Calculated properties

Within r2SCAN, Co₂RhIr₃ intermetallic (R3̄m, No. 166) is found to have a Vzz at the Rh nucleus of -1.81 ×10²¹ V/m² and an electric field gradient asymmetry η at the rhodium nucleus of 0.00.
Within r2SCAN+U, the copper zinc vanadium oxide Cu₃ZnV₄O₁₄ (P1, No. 1) is found to have a Vzz at the Zn nucleus of 3.84 ×10²¹ V/m², an electric field gradient asymmetry η at the zinc nucleus of 0.27, an absolute value of the nuclear quadrupole coupling constant of zinc of 11.3 MHz and a max. NQR freq. (Zn) of 3.35 MHz.